First-principles data

According to DFT (r2SCAN), triclinic O12P4Sb [P-1] has a C45 of 12.5 GPa, a C46 of 7.9 GPa and a C56 of -1.2 GPa.
According to DFT (r2SCAN), hexagonal BaMoO6Ta2 [P-62m] has a theoretical density of 7.88 g/cm³, an energy relative to competing phases of 186 meV/atom and a cohesive energy of 6.80 eV atom⁻¹.
At the DFT (r2SCAN) level, tetragonal Au4Ge3InLa2 [P-4m2] shows a Ge 4p orbital occupancy per atom of 3.0 and an occupied Ge 4p band centre relative to EF of -3.42 eV.
According to r2SCAN with HSE06 band edges, the As vacancy in chalcopyrite GaAs0.5P0.5 (remark: further charges may be stable) has a (-3/-2) triple acceptor level above the valence band of 1.85 eV and a (-3/-2) triple acceptor level below the conduction band of 0.20 eV.
According to hybrid DFT (HSE06), monoclinic Cs3IrK2O6 [C2/m] has a calculated E_gap of 0.97 eV.
At the DFT (r2SCAN) level, the rhombohedral Mg2Ni3P (10-11) surface [R-3m] (terminated by Ni2P over Mg) shows a work function of 4.69 eV.
At the DFT (r2SCAN) level, the orthorhombic BCCl2NSr3 (201) surface [Pnma] (terminated by SrCl (out of Sr2CCl) over N, SrB, SrC (out of Sr2CCl) and CCl) shows a displacement of surface chlorine atoms away from the middle of the slab of 0.00 Å and a displacement of surface strontium atoms away from the middle of the slab of -0.23 Å.
At the r2SCAN+U and HSE06 level, orthorhombic potassium hypochromate (K3CrO4) [Fmm2] (remark: signs depend on the cell's orientation) shows a piezoelectric stress coefficient e15 of 0.18 C/m², a piezoelectric stress coefficient e24 of 0.23 C/m², a piezoelectric stress coefficient e31 of 0.49 C/m², a piezoelectric stress coefficient e32 of 0.23 C/m² and a piezoelectric stress coefficient e33 of 0.39 C/m².
According to r2SCAN+rVV10, Ag2BeSnSe4 [I-42m] has an electron effective mass mn* (density of states) of 0.083 m_e, an effective conduction band density of states (300 K) of 6e+17 cm^-3, a splitting between the lowest and second-lowest conduction bands of 1.78 eV, an effective mass of holes of 0.66 m_e, a hole density-of-states effective mass of 1.7 m_e and a Nv at 300 K of 5.4e+19 cm^-3.
According to PET-MAD-S 1.6 (machine-learned potential), tetragonal Ag2BeGeS4 [I-42m] has a bulk modulus K of 66 GPa.
At the r2SCAN+U level, orthorhombic CoF6FeFr [Imma] shows a Co 3d orbital occupancy per atom of 7.1, an occupied Co 3d band center relative to the valence band maximum of -2.16 eV, a Fe 3d orbital occupancy per atom of 5.5, an occupied Fe 3d band center relative to the valence band maximum of -7.04 eV, a F 2p orbital occupancy per atom of 5.7 and an occupied F 2p band center relative to the valence band maximum of -4.24 eV.
According to r2SCAN+rVV10, Fm-3m ScAs(100) on Fm-3m TbAs(100) has a work of separation W_sep of 0.66 J/m2, a shortest film–substrate distance of 2.93 Å and a ΔΦ (ScAs relative to TbAs) of 0.37 eV.
At the r2SCAN+rVV10 level, monoclinic Np3Rb3Se8Th [C2/m] shows an opposite-spin valence band edge below the VBM of 1.60 eV and an opposite-spin CBM relative to the overall CBM of 0.30 eV.
According to DFT (r2SCAN), tetragonal Au4P8Si [I41/a] has a calculated direct gap Eg,dir with spin-orbit coupling included of 1.14 eV.
According to r2SCAN with spin–orbit coupling, orthorhombic GaO7SbY2 [Imma] has a valence-band spin splitting of 0.00 meV, a valence-band linear Rashba/Dresselhaus spin-splitting coefficient of 0.00 eV Å, a conduction band spin-splitting energy of 0.00 meV and a CB spin-splitting coefficient α of 0.00 eV Å.
At the r2SCAN+U level, DyCrO4 [I4122] shows a first moment of the normalized dysprosium partial phonon density of states of 132 1/cm, a first moment of the normalized chromium partial phonon density of states of 404 1/cm and a first moment of the normalized oxygen partial phonon density of states of 424 1/cm.
According to SevenNet-0 (machine-learned potential), rhombohedral AlNaSSe [R3m] (remark: without LO-TO splitting) has a maximum zone-center phonon frequency (no LO-TO splitting) of 377 1/cm.
According to DFT (r2SCAN), La7Ga3 [P63mc] has a total magnetic moment per atom of 0.00 μB/atom.
At the r2SCAN+rVV10 with HSE06 band edges level, a Cl-on-O antisite in triclinic AuClO3Se [P-1] (2i position, fractional coordinates 0.34, 0.65, 0.05) (remark: further charges may be stable) shows a number of unpaired electrons in the +1 charge state of 0.00 and a number of unpaired electrons in the 0 charge state of 1.
According to DFT (r2SCAN), the (110) surface of Cr3Si4 [I4/mmm] (ending in Cr3Si4 over Cr3Si4) has an E_surf of 1.93 J/m2.
At the DFT (r2SCAN) level, monoclinic GeRhSc2 [P21/m] shows a bulk modulus K of 102 GPa.
At the r2SCAN+rVV10 with HSE06 band edges level, Fd-3m La2Hf2O7 (110) on top of Cc Ga2Se3 (010) shows a VBO (La2Hf2O7 relative to Ga2Se3) of -2.11 eV and a CBO (La2Hf2O7 relative to Ga2Se3) of 1.74 eV.
At the r2SCAN with HSE06 band edges level, the Si vacancy in beta-lutetium pyrosilicate shows a (-1/0) acceptor level above the valence band of 2.73 eV, a (-1/0) acceptor level below the conduction band of 3.81 eV, a (-2/-1) double acceptor level above the valence band of 3.06 eV, a (-2/-1) double acceptor level below the conduction band of 3.48 eV, a (-4/-2) transition level above the valence band of 3.95 eV and a (-4/-2) transition level below the conduction band of 2.59 eV.
At the DFT (r2SCAN) level, hexagonal AgHoSn [P63mc] shows a Fermi-level density of states g(EF) in the presence of SOC of 0.12 per eV per atom.